Simulation summary

## C4H10N12O8 (C2/c)
r2SCAN+rVV10 results
conventional cell volume (Z = 4): 1310 Å³
volume per atom: 9.630 Å³